According to r²SCAN, Cl3O3Ta2 (#38) (gap: G0W0, wavelength: 419, thickness: 500) has a calculated Kane parameter Ep for the transition across the lowest direct bandgap of 0.00 eV.

According to r²SCAN, In2O7V2 (#12) has a calculated Kane parameter Ep for the transition across the lowest direct bandgap of 0.46 eV.

At the r²SCAN level, InGa3N4 (Pmn21) shows a calculated Kane parameter Ep for the transition across the lowest direct bandgap of 3.22 eV.

At the r²SCAN level, Cd4BeS5 (I-4) shows a calculated Kane parameter Ep for the transition across the lowest direct bandgap of 8.70 eV.